Computed values

Crystal & Symmetry & Case & Functional & Result \\
\hline
orthorhombic indium vanadate & - & +1.6% uniaxial strain along [100], other dimensions held & r2SCAN & wavenumber of the lowest-lying optical phonon at the Brillouin zone centre (negative if imaginary) 107.7 1/cm; direction-averaged optical dielectric constant 3.863; n_avg (long-wavelength limit, mean over directions) 1.965 \\
TaW3 & Immm & +2% biaxial strain in the (001) plane & EAM (force field) & wavenumber of the lowest-lying optical phonon at the Brillouin zone centre (negative if imaginary) 117.5 1/cm \\
tetragonal IrPt4 intermetallic & I4/m, No. 87 & +2% uniaxial strain along [110], other dimensions held & MACE-MPA-0 (machine-learned potential) & wavenumber of the lowest-lying optical phonon at the Brillouin zone centre (negative if imaginary) 78.90 1/cm \\
rhombohedral InGa5B2N8 & R3m, No. 160 & - & r2SCAN & wavenumber of the lowest-lying optical phonon at the Brillouin zone centre (negative if imaginary) 45.51 1/cm \\
hexagonal francium yttrium telluride (FrYTe2) & P63/mmc, No. 194 & - & PBEsol & wavenumber of the lowest-lying optical phonon at the Brillouin zone centre (negative if imaginary) 29.23 1/cm; direction-averaged optical dielectric constant 7.111; n_avg (long-wavelength limit, mean over directions) 2.667; birefringence Δn (n_e − n_o) -0.213 \\
tetragonal strontium platinum germanide (SrPtGe3) & I4mm, No. 107 & on the lattice of SrNiGe3 & HSE06 & wavenumber of the lowest-lying optical phonon at the Brillouin zone centre (negative if imaginary) 101.3 1/cm \\
orthorhombic MgScPt intermetallic & Cmcm, No. 63 & - & MACE-MPA-0 (machine-learned potential) & wavenumber of the lowest-lying optical phonon at the Brillouin zone centre (negative if imaginary) 67.06 1/cm \\
monoclinic Y2Fe2CSi2 & C2/m, No. 12 & - & HSE06 & wavenumber of the lowest-lying optical phonon at the Brillouin zone centre (negative if imaginary) 157.3 1/cm \\